First-principles data

Compound & Symmetry & Theory & Remark & Result \\
\hline
helvine (Mn$_{4}$Be$_{3}$Si$_{3}$O$_{12}$S) & - & PET-OMat-S (machine-learned potential) & not the ground state & unit cell volume 590.6 Å³; number of atoms in the cell 46 \\
LaTa5N4 & P2/m & DFT (r2SCAN) & - & unit cell volume 410.7 Å³; number of formula units Z 3; volume per atom 13.69 Å³ \\